DFT results

formula	symmetry	theory	remark	result
CoNi₃Ge₂O₈	Pmc2₁	PBE+U	-	unit cell volume 310.2 Å³; number of atoms in the cell 28
Ir	-	LDA	-	unit cell volume (4 atoms) 55.05 Å³
In₅Al₂N₇	R3̄m	PBE	-	unit cell volume (hexagonal axes, 42 atoms) 492.1 Å³
Sc₅Pb₄	C2/m	r²SCAN+SOC	-	unit cell volume (Z = 2) 435.3 Å³
TaFeIr₆	Pmma	r2SCAN	not the ground state	unit cell volume 230.9 Å³; number of atoms in the cell 16; volume per atom 14.43 Å³
LiTlCl4	C2/m	HSE06+D3(BJ)	-	unit cell volume (Z = 2) 276.9 Å³; volume per atom 23.07 Å³
Ti₃S₂Se₄	P3̄m1	LDA	-	unit cell volume (9 atoms) 174.0 Å³
Pb2HfZrO6	I4mm	r2SCAN	-	unit cell volume 287.6 Å³; number of formula units Z 2
KSeO₂F	P2₁/m	r2SCAN	-	unit cell volume (10 atoms) 182.1 Å³
AlIn₄Sb₃As₂	R3m	r2SCAN	-	unit cell volume (hexagonal axes) 939.0 Å³; number of formula units Z 3
Hf₂Zr₂Se₇Te	Pm	rVV10	-	unit cell volume 320.3 Å³; number of atoms in the cell 12; volume per atom 26.70 Å³
BiAsS₄	I4₁/a	SevenNet-l3i5 (machine-learned potential)	-	unit cell volume 559.4 Å³; number of atoms in the cell 24
CaNbAsO₆	P312	MACE-MPA-0 (machine-learned potential)	-	unit cell volume 117.0 Å³; number of formula units Z 1
Ge2YGaTe5	R3m	LDA	-	unit cell volume (hexagonal axes) 750.3 Å³; number of formula units Z 3
Co4FeNi3	P-6m2	PBEsol	-	unit cell volume (Z = 1) 83.40 Å³
Pt2Al3	P-3m1	SCAN	-	unit cell volume 77.91 Å³; number of atoms in the cell 5
Ga2AlBN4	R3m	LDA	-	unit cell volume (hexagonal axes, 24 atoms) 230.4 Å³
InBi	P4/nmm	MACE-MPA-0 (machine-learned potential)	-	unit cell volume 127.2 Å³; number of atoms in the cell 4
alpha-AlF3	R-3c	PBE	-	unit cell volume (hexagonal axes) 283.1 Å³; number of atoms in the cell 24
La2NiO4	I4/mmm	PBEsol	-	unit cell volume (14 atoms) 181.7 Å³
TaAg₂In	P2/m	r2SCAN	-	unit cell volume 74.24 Å³; number of formula units Z 1
NiAs-type PtSn	P63/mmc	LDA	-	unit cell volume (4 atoms) 79.26 Å³
KIBr2	P63/mmc	HISS	-	unit cell volume 392.9 Å³; number of atoms in the cell 8
La3CoAl3Si2	P-62m	HSE03	-	unit cell volume (9 atoms) 193.3 Å³
YPd₄Ag	F4̄3m	HISS	-	unit cell volume (24 atoms) 422.1 Å³
BaMoPO₆	P312	PET-OMat-S (machine-learned potential)	-	unit cell volume 127.4 Å³; number of formula units Z 1; volume per atom 14.16 Å³
NiAgIn₄	I422	PBE	-	unit cell volume (Z = 2) 253.5 Å³
CdBiO₂F	P2₁/m	rev-vdW-DF2	-	unit cell volume (10 atoms) 166.2 Å³
Ca₂Mn₅O₈	I4/mmm	r²SCAN+U	-	unit cell volume (30 atoms) 364.2 Å³; volume per atom 12.14 Å³
SrLu₂Se₄	Fd3̄m	PBEsol	-	unit cell volume 1687 Å³; number of formula units Z 8
Ta2Mo2TiC5	I4/mmm	PBEsol	-	unit cell volume (Z = 2) 208.9 Å³; volume per atom 10.44 Å³
InAl₄SbAs₄	Imm2	AM05	-	unit cell volume 504.7 Å³; number of atoms in the cell 20